DFT results

## ZrO(SO4) (Cmc21)
r2SCAN+D4 results
unit cell volume (Z = 4): 449.7 Å³

## Mo3Cu (Cmmm)
PBEsol results
unit-cell volume (8 atoms): 115.9 Å³

## rock salt ZrN (Fm-3m, No. 225)
PBE+rVV10L results
unit cell volume: 96.46 Å³
number of formula units Z: 4
volume per atom: 12.06 Å³

## Cd2SnO4 (Pbam)
r2SCAN results
conventional cell volume: 177.5 Å³
number of formula units Z: 2
volume per atom: 12.68 Å³

## orthorhombic AgScBaSe3 (Cmcm, No. 63)
r2SCAN results
unit cell volume: 614.4 Å³
number of atoms in the cell: 24

## YMnSi (P4/nmm)
r2SCAN results
volume of the unit cell: 115.9 Å³
number of atoms in the cell: 6

## cubic PtMoVTi (F-43m, No. 216)
MACE-MPA-0 (machine-learned potential) results
volume of the unit cell: 238.7 Å³
number of formula units Z: 4

## monoclinic C6F4I2 (P21/c, No. 14)
HSE06+D3 results
unit cell volume (24 atoms): 448.5 Å³